{"compound": "Tl3YSb2S6", "space_group": "C2/m", "method": "hybrid DFT (HSE06)", "calculated min. direct gap [eV]": 1.42, "calculated band gap in the presence of spin-orbit coupling [eV]": 1.19, "calculated smallest same-k valence-to-conduction gap with SOC [eV]": 1.27}
{"compound": "Ga4GeS7", "space_group": "Pc", "method": "DFT (r2SCAN)", "calculated min. direct gap [eV]": 2.76}
{"compound": "nickel scandium chloride NiSc7Cl12", "space_group": "R-3", "method": "hybrid DFT (HSE06)", "calculated min. direct gap [eV]": 1.08}
{"compound": "potassium zinc gold selenide KZnAuSe2", "space_group": "Cmme", "method": "hybrid DFT (HSE06)", "calculated min. direct gap [eV]": 2.14, "calculated band gap in the presence of spin-orbit coupling [eV]": 2.07, "calculated smallest same-k valence-to-conduction gap with SOC [eV]": 2.07}
{"compound": "SrB2Cl8", "space_group": "C2/c", "method": "hybrid DFT (HSE06)", "calculated min. direct gap [eV]": 7.06, "calculated band gap in the presence of spin-orbit coupling [eV]": 7.00}
{"compound": "sodium strontium neptunium sulfide Na3Sr2NpS6", "space_group": "C2/m", "method": "hybrid DFT (HSE06)", "calculated min. direct gap [eV]": 1.82}
{"compound": "Mg3ZnTe4", "space_group": "P-43m", "method": "hybrid DFT (HSE06)", "calculated min. direct gap [eV]": 2.76, "ρ_calc [g/cm³]": 4.14, "energy relative to competing phases [meV/atom]": 12}
{"compound": "NaRhF4", "space_group": "P21/c", "method": "hybrid DFT (HSE06)", "calculated min. direct gap [eV]": 3.38, "calculated band gap in the presence of spin-orbit coupling [eV]": 3.35}
{"compound": "Tl2MnI2Br2", "space_group": "C2/m", "method": "hybrid DFT (HSE06)", "calculated min. direct gap [eV]": 3.38, "calculated band gap in the presence of spin-orbit coupling [eV]": 3.10}
{"compound": "potassium sodium praseodymium chloride KNa2PrCl6", "space_group": "R3", "method": "hybrid DFT (HSE06)", "remark": "4f levels left out", "calculated min. direct gap [eV]": 6.50}
{"compound": "RbTl2LaS3", "space_group": "P21/m", "method": "r2SCAN+rVV10", "calculated min. direct gap [eV]": 2.06}
{"compound": "LiIO3", "space_group": "Pna21", "method": "hybrid DFT (HSE06)", "calculated min. direct gap [eV]": 5.32}